DFT results

| formula | symmetry | functional | remark | result |
|---|---|---|---|---|
| Mg2RhAg | P4/mmm, #123 | r2SCAN meta-GGA | - | unit cell volume 65.12 Å³; number of atoms in the cell 4 |
| BaCaZr2O6 | P4/mmm, #123 | DFT (PBE) | - | unit cell volume 146.8 Å³; number of atoms in the cell 10 |
| ZnSnO2 | P4mm, #99 | PBE+D3(BJ) | doubtful | unit cell volume 66.97 Å³; number of formula units Z 1; volume per atom 16.74 Å³ |
| Sc3ZrZn8 | P3m1, #156 | r2SCAN meta-GGA | - | unit cell volume (12 atoms) 198.7 Å³ |